DFT results

| Compound | Symmetry | Functional | Average volume per atom [Å3/atom] |
|---|---|---|---|
| Cr3Bi2 | R-3m | LDA | 17.6 |